Ru$_4$Zr$_3$Ge$_4$ (Immm) by PET-OMAD-S (machine-learned potential) -> arithmetic mean of the Voigt and Reuss shear moduli 71.53 GPa, E$_{VRH}$ 189.2 GPa, ν$_H$ 0.323, v$_L$ (polycrystal) 5.503 km/s, transverse sound velocity v$_t$ of the polycrystalline aggregate 2.816 km/s, Debye temperature from elastic constants 371.1 K
aluminum antimonide by GGA-PBEsol -> arithmetic mean of the Voigt and Reuss shear moduli 28.76 GPa, E$_{VRH}$ 73.25 GPa, single-crystal elastic constant C11 80.46 GPa, single-crystal elastic constant C12 40.57 GPa, single-crystal elastic constant C44 36.76 GPa, maximum zone-centre vibrational frequency of the computational cell 335.8 cm⁻¹; vs measured: shear modulus = 33 GPa (polycrystal, 298 K), Young's modulus = 83 GPa (polycrystal, 298 K), C11 = 89.39 GPa (sphalerite, 300 K, ultrasonic wave propagation), C12 = 44.3 GPa (cubic ZnS structure), C44 = 41.5 GPa (single crystal, 298 K, adiabatic)
GaMnSc (P4/nmm) by GGA-PBEsol -> arithmetic mean of the Voigt and Reuss shear moduli 36.61 GPa, E$_{VRH}$ 97.26 GPa, single-crystal elastic constant C11 110.4 GPa, single-crystal elastic constant C12 92.99 GPa, single-crystal elastic constant C13 75.17 GPa, single-crystal elastic constant C33 144.6 GPa
SrMg5Bi4 (P-3m1) by GGA-PBEsol -> arithmetic mean of the Voigt and Reuss shear moduli 17.90 GPa, E$_{VRH}$ 46.46 GPa, single-crystal elastic constant C11 64.81 GPa, single-crystal elastic constant C12 31.08 GPa, single-crystal elastic constant C13 22.00 GPa, single-crystal elastic constant C33 64.88 GPa
Rb2K2OBr2 (I4/mmm) by MACE-MPA-0 (machine-learned potential) -> arithmetic mean of the Voigt and Reuss shear moduli 7.56 GPa, E$_{VRH}$ 19.34 GPa, single-crystal elastic constant C11 25.72 GPa, single-crystal elastic constant C12 7.48 GPa, single-crystal elastic constant C13 8.42 GPa, single-crystal elastic constant C33 31.95 GPa
MgHg2Be3S6 (Cm) by SevenNet-0 (machine-learned potential) -> arithmetic mean of the Voigt and Reuss shear moduli 27.42 GPa, E$_{VRH}$ 71.86 GPa, maximum zone-centre vibrational frequency of the computational cell 564.5 cm⁻¹, ν$_H$ 0.310, v$_L$ (polycrystal) 4.663 km/s, transverse sound velocity v$_t$ of the polycrystalline aggregate 2.445 km/s
Zn$_2$CdCa$_2$Te$_5$ (I-4m2) by PET-MAD-S 1.6 (machine-learned potential) -> arithmetic mean of the Voigt and Reuss shear moduli 6.50 GPa, E$_{VRH}$ 18.39 GPa, single-crystal elastic constant C11 57.30 GPa, single-crystal elastic constant C12 15.89 GPa, single-crystal elastic constant C13 30.81 GPa, single-crystal elastic constant C33 54.65 GPa
ordered Hf$_{0.5}$Zr$_{1.5}$N (Amm2) by SevenNet-l3i5 (machine-learned potential) -> arithmetic mean of the Voigt and Reuss shear moduli 54.64 GPa, E$_{VRH}$ 147.9 GPa, ν$_H$ 0.353, v$_L$ (polycrystal) 5.414 km/s, transverse sound velocity v$_t$ of the polycrystalline aggregate 2.579 km/s, Debye temperature from elastic constants 341.5 K
TaHf$_2$TiO$_8$ (C222) by MACE-MPA-0 (machine-learned potential) (remark: not the ground state) -> arithmetic mean of the Voigt and Reuss shear moduli 41.99 GPa, E$_{VRH}$ 115.6 GPa, ν$_H$ 0.377, v$_L$ (polycrystal) 5.367 km/s, transverse sound velocity v$_t$ of the polycrystalline aggregate 2.388 km/s, Debye temperature from elastic constants 337.6 K
MgHgCd$_2$Se$_4$ (Pmm2) by MACE-MPA-0 (machine-learned potential) -> arithmetic mean of the Voigt and Reuss shear moduli 13.90 GPa, E$_{VRH}$ 37.35 GPa, ν$_H$ 0.343, v$_L$ (polycrystal) 3.297 km/s, transverse sound velocity v$_t$ of the polycrystalline aggregate 1.611 km/s, Debye temperature from elastic constants 174.0 K
K2BaSrI6 (C2/m) by PET-OMat-S (machine-learned potential) -> arithmetic mean of the Voigt and Reuss shear moduli 4.34 GPa, E$_{VRH}$ 11.50 GPa, maximum zone-centre vibrational frequency of the computational cell 122.0 cm⁻¹, formation energy referenced to the Cmcm phases of KSrI$_3$ and KBaI$_3$ 0.090 meV atom⁻¹, ν$_H$ 0.325, v$_L$ (polycrystal) 2.134 km/s
double perovskite BiCuCs$_2$Cl$_6$ (Fm-3m) by GGA-PBEsol -> arithmetic mean of the Voigt and Reuss shear moduli 11.21 GPa, E$_{VRH}$ 30.44 GPa, ν$_H$ 0.358, v$_L$ (polycrystal) 3.363 km/s, transverse sound velocity v$_t$ of the polycrystalline aggregate 1.583 km/s
Ga$_4$Mg$_5$Au (R-3m) by PET-MAD-S 1.6 (machine-learned potential) -> arithmetic mean of the Voigt and Reuss shear moduli 22.22 GPa, E$_{VRH}$ 58.72 GPa, single-crystal elastic constant C11 71.12 GPa, single-crystal elastic constant C12 42.68 GPa, single-crystal elastic constant C13 37.74 GPa, single-crystal elastic constant C33 126.8 GPa
Al$_3$BAs$_2$P$_2$ (Cm) by PET-MAD-S 1.6 (machine-learned potential) -> arithmetic mean of the Voigt and Reuss shear moduli 56.26 GPa, E$_{VRH}$ 138.1 GPa, maximum zone-centre vibrational frequency of the computational cell 605.4 cm⁻¹, formation energy referenced to the Cm phases of Al$_3$BAs$_4$ and Al$_3$BP$_4$ -7.024 meV atom⁻¹, ν$_H$ 0.227, Vickers hardness (empirical model) 8.495 GPa
Ag$_4$Ni$_3$Mo (R3m) by PET-OMat-S (machine-learned potential) -> arithmetic mean of the Voigt and Reuss shear moduli 35.79 GPa, E$_{VRH}$ 98.66 GPa, single-crystal elastic constant C11 198.5 GPa, single-crystal elastic constant C12 134.4 GPa, single-crystal elastic constant C13 85.13 GPa, single-crystal elastic constant C33 213.0 GPa
PtPd$_2$Nb (P4/mmm) by MACE-MPA-0 (machine-learned potential) -> arithmetic mean of the Voigt and Reuss shear moduli 74.95 GPa, E$_{VRH}$ 198.1 GPa, single-crystal elastic constant C11 292.6 GPa, single-crystal elastic constant C12 156.2 GPa, single-crystal elastic constant C13 139.0 GPa, single-crystal elastic constant C33 230.6 GPa
BiGaO$_4$ (Cmmm) by r2SCAN meta-GGA -> arithmetic mean of the Voigt and Reuss shear moduli 82.57 GPa, E$_{VRH}$ 215.1 GPa, ν$_H$ 0.302, v$_L$ (polycrystal) 6.029 km/s, transverse sound velocity v$_t$ of the polycrystalline aggregate 3.208 km/s, Debye temperature from elastic constants 468.5 K
Au$_9$Pt$_2$Ni (C2/m) by PET-OMat-S (machine-learned potential) -> arithmetic mean of the Voigt and Reuss shear moduli 18.29 GPa, E$_{VRH}$ 52.77 GPa, maximum zone-centre vibrational frequency of the computational cell 169.7 cm⁻¹, formation energy referenced to the R-3m phases of PtAu$_3$ and NiAu$_3$ -0.385 meV atom⁻¹, ν$_H$ 0.443, v$_L$ (polycrystal) 3.131 km/s
AlGaInScO$_6$ (R3) by SevenNet-0+D3(BJ) (machine-learned potential) -> arithmetic mean of the Voigt and Reuss shear moduli 74.74 GPa, E$_{VRH}$ 192.7 GPa, single-crystal elastic constant C11 317.0 GPa, single-crystal elastic constant C12 160.3 GPa, single-crystal elastic constant C13 72.83 GPa, single-crystal elastic constant C33 197.6 GPa
GaPS2TeSe (P1) by PET-OMAD-S (machine-learned potential) -> arithmetic mean of the Voigt and Reuss shear moduli 13.82 GPa, E$_{VRH}$ 34.39 GPa, ν$_H$ 0.244, v$_L$ (polycrystal) 3.169 km/s, transverse sound velocity v$_t$ of the polycrystalline aggregate 1.843 km/s, Debye temperature from elastic constants 207.5 K
BaLi$_2$Se$_2$ (P-3m1) by PET-OMat-S+D3(BJ) (machine-learned potential) -> arithmetic mean of the Voigt and Reuss shear moduli 22.77 GPa, E$_{VRH}$ 56.48 GPa, single-crystal elastic constant C11 59.26 GPa, single-crystal elastic constant C12 17.71 GPa, single-crystal elastic constant C13 24.32 GPa, single-crystal elastic constant C33 79.83 GPa
Cu6S3Se2Te (R3m) by MACE-MPA-0 (machine-learned potential) -> arithmetic mean of the Voigt and Reuss shear moduli 15.74 GPa, E$_{VRH}$ 43.70 GPa, single-crystal elastic constant C11 86.79 GPa, single-crystal elastic constant C12 57.43 GPa, single-crystal elastic constant C13 49.44 GPa, single-crystal elastic constant C33 100.7 GPa
Ag12InAu3 (Im-3m) by PET-OMat-S (machine-learned potential) -> arithmetic mean of the Voigt and Reuss shear moduli 21.76 GPa, E$_{VRH}$ 60.75 GPa, maximum zone-centre vibrational frequency of the computational cell 152.4 cm⁻¹, formation energy referenced to the Pm-3m phases of Ag$_3$In and Ag$_3$Au -8.407 meV atom⁻¹, ν$_H$ 0.396, v$_L$ (polycrystal) 3.320 km/s
Ac$_2$MgO$_4$ (I4/mmm) by MACE-MPA-0 (machine-learned potential) -> arithmetic mean of the Voigt and Reuss shear moduli 72.84 GPa, E$_{VRH}$ 182.7 GPa, single-crystal elastic constant C11 229.8 GPa, single-crystal elastic constant C12 53.81 GPa, single-crystal elastic constant C13 82.14 GPa, single-crystal elastic constant C33 221.0 GPa
AlMn$_2$WB$_4$ (Pmmm) by HSE12s (remark: doubtful) -> arithmetic mean of the Voigt and Reuss shear moduli 105.7 GPa, E$_{VRH}$ 260.1 GPa, ν$_H$ 0.231, v$_L$ (polycrystal) 6.414 km/s, transverse sound velocity v$_t$ of the polycrystalline aggregate 3.795 km/s, Debye temperature from elastic constants 575.3 K
wurtzite ZnO (P63mc) by GGA-PBEsol -> arithmetic mean of the Voigt and Reuss shear moduli 40.40 GPa, E$_{VRH}$ 110.9 GPa, single-crystal elastic constant C11 202.1 GPa, single-crystal elastic constant C12 123.6 GPa, single-crystal elastic constant C13 109.2 GPa, single-crystal elastic constant C33 215.8 GPa; vs measured: shear modulus = 43 GPa (wurtzite, single crystal, average computed from measured stiffnesses), Young's modulus = 124 GPa (wurtzite), C11 = 209.7 GPa (zincite, single crystal, 298 K), C12 = 121 GPa (wurtzite), C13 = 105.1 GPa (zincite, single crystal, 298 K), C33 = 221 GPa (hexagonal, single crystal, 293 K, ultrasonic)
ordered Tl$_2$S$_{2.5}$Te$_{0.5}$ (I4/m) by SevenNet-l3i5 (machine-learned potential) -> arithmetic mean of the Voigt and Reuss shear moduli 11.73 GPa, E$_{VRH}$ 31.52 GPa, single-crystal elastic constant C11 50.86 GPa, single-crystal elastic constant C12 20.60 GPa, single-crystal elastic constant C13 24.62 GPa, single-crystal elastic constant C33 63.74 GPa
CdMg$_5$TeS$_2$Se$_3$ (Pmm2) by PET-OMat-S (machine-learned potential) -> arithmetic mean of the Voigt and Reuss shear moduli 36.31 GPa, E$_{VRH}$ 90.80 GPa, maximum zone-centre vibrational frequency of the computational cell 310.9 cm⁻¹, formation energy referenced to the Pmm2 phases of Mg$_5$CdS$_3$Se$_3$ and Mg$_5$CdTe$_3$Se$_3$ 21.60 meV atom⁻¹, ν$_H$ 0.251, v$_L$ (polycrystal) 5.043 km/s
Si3Ge3N8 (R-3m) by MACE-MPA-0 (machine-learned potential) -> arithmetic mean of the Voigt and Reuss shear moduli 205.7 GPa, E$_{VRH}$ 483.0 GPa, single-crystal elastic constant C11 571.1 GPa, single-crystal elastic constant C12 118.5 GPa, single-crystal elastic constant C13 67.39 GPa, single-crystal elastic constant C33 574.8 GPa
Ti7P3 (P63mc) by PET-OMat-S (machine-learned potential) -> arithmetic mean of the Voigt and Reuss shear moduli 71.34 GPa, E$_{VRH}$ 182.8 GPa, single-crystal elastic constant C11 241.2 GPa, single-crystal elastic constant C12 109.6 GPa, single-crystal elastic constant C13 78.57 GPa, single-crystal elastic constant C33 237.7 GPa
W$_3$V$_5$ (P4/mmm) by SevenNet-l3i5 (machine-learned potential) -> arithmetic mean of the Voigt and Reuss shear moduli 38.83 GPa, E$_{VRH}$ 110.4 GPa, single-crystal elastic constant C11 298.6 GPa, single-crystal elastic constant C12 198.6 GPa, single-crystal elastic constant C13 207.9 GPa, single-crystal elastic constant C33 297.7 GPa
Ga$_2$Cu$_3$Ni$_3$ (Pmmm) by MACE-MPA-0 (machine-learned potential) -> arithmetic mean of the Voigt and Reuss shear moduli 61.64 GPa, E$_{VRH}$ 162.7 GPa, ν$_H$ 0.320, v$_L$ (polycrystal) 5.157 km/s, transverse sound velocity v$_t$ of the polycrystalline aggregate 2.654 km/s, Debye temperature from elastic constants 386.4 K